DFT results

formula, theory, remark, result
tetragonal WSi2(001)/cubic NbN(100) interface, r²SCAN+rVV10, -, separation work 3.51 J/m2; shortest nearest-neighbour distance across the interface 1.77 Å; Φ(WSi2) − Φ(NbN) 1.36 eV
rhombohedral LaAlO3(10-14)/cubic GaN(110) interface, r²SCAN+rVV10, -, separation work 2.29 J/m2; shortest nearest-neighbour distance across the interface 1.86 Å; potential step due to the interface dipole -1.07 eV
cubic CdTe(100)/tetragonal CaO2(001) interface, r²SCAN+rVV10, -, separation work 0.386 J/m2; shortest nearest-neighbour distance across the interface 2.43 Å; potential step due to the interface dipole 0.579 eV
"tetragonal AlGaAs2(100) [zincblende (110)]/orthorhombic Na3AgO2(110) interface, fit 2", r²SCAN+rVV10, -, separation work 1.61 J/m2; shortest nearest-neighbour distance across the interface 1.70 Å; potential step due to the interface dipole 2.63 eV
tetragonal ZrAl3(101)/β-Mg2V2O7(001) interface, r²SCAN+rVV10, this method failed a lab check: work of separation, separation work 1.67 J/m2
tetragonal Mn2Au(001)/cubic CdTe(100) interface, r²SCAN+rVV10, this method failed a lab check: work of separation, separation work 1.55 J/m2
bilayer TeO2, r²SCAN+rVV10, -, interfacial work of separation 0.436 J/m2; tangential interface stiffness (K_t) 37.0 GPa/nm; spacing between the closest atomic planes of the two layers 2.075 Å
α-BiNbO4(010)/monoclinic BiO2(100) interface, r²SCAN+rVV10, -, separation work 1.75 J/m2; shortest nearest-neighbour distance across the interface 2.15 Å; potential step due to the interface dipole -0.107 eV
R-3m RbSmO2(0001) on Pnma CaSc2O4(100), r²SCAN+rVV10, -, separation work 1.03 J/m2; shortest nearest-neighbour distance across the interface 2.29 Å; potential step due to the interface dipole -2.59 eV
"tetragonal InGaAs2(112) [zincblende (110)]/cubic CdSe(110) interface, fit 2", r²SCAN+rVV10, -, separation work 1.15 J/m2; smallest atom-to-atom distance between the two slabs 2.50 Å; interface dipole barrier -0.17 eV
"cubic ZnSe(100)/tetragonal BaSrTi2O6(110) [perovskite (100)] interface, fit 2", r²SCAN+rVV10, -, separation work 1.12 J/m2; shortest nearest-neighbour distance across the interface 1.93 Å; potential step due to the interface dipole 0.220 eV
rhombohedral LaAlO3(10-14)/orthorhombic LaFeO3(100) interface, r²SCAN+rVV10, -, separation work 3.35 J/m2; shortest nearest-neighbour distance across the interface 1.89 Å; potential step due to the interface dipole -0.17 eV